Simulation summary

formula & space group & system & functional & result \\
\hline
InAlO3 & R3m & ε_[11-20] = +0.5%, uniaxial & r²SCAN & lowest zone-center optical phonon frequency (negative if imaginary) 188.3 cm^-1; average κ_L at 300 K 28.99 W/(m·K); κ_L (⊥ c, 300 K) 30.87 W/(m·K); c-axis lattice thermal conductivity at 300 K 25.23 W/(m·K); isotopically pure lattice thermal conductivity κ_pure at 300 K, averaged over x, y and z 29.05 W/(m·K) \\
Sr2Pd3Ge & R-3m & (01-12) surface, ending in Sr over 2 Pd & r²SCAN & work function Φ 2.27 eV \\
Zr6FeZn2 & P-62m & - & r²SCAN & MFA critical temperature T_c 286 K; Curie–Weiss temperature 286 K \\
Ba3Ga2Sb4 & C2/m & - & r²SCAN+rVV10 & EFG V_zz (Ga) -2.98 ×10²¹ V/m²; (V_xx − V_yy)/V_zz at the Ga site 0.00; magnitude of the Ga quadrupole coupling constant 12.3 MHz; max. NQR freq. (Ga) 6.16 MHz \\